formula, symmetry, case, functional, remark, result
Rb2ThO3, "C2/m, No. 12", temperature: 300, Boltzmann equation in r²SCAN, -, orientationally averaged κ_lat at 300 K from r2SCAN 1.44 W/(m·K)
NiPt(11-20) surface, "R-3m, No. 166", 8.0 Å film, DFT-PBEsol, doubtful: it includes the strain energy of another functional's geometry, surface energy γ 2.7 J/m^2
Pb(SCN)Cl, Pnma, -, r²SCAN+rVV10, -, net spin moment 0.0 μB per atom
V5Pt3N, "P63/mcm, No. 193", -, DFT (r2SCAN), -, density 11.87 g/cc; cohesive energy 5.72 eV per atom; N(EF) 0.68 per eV per atom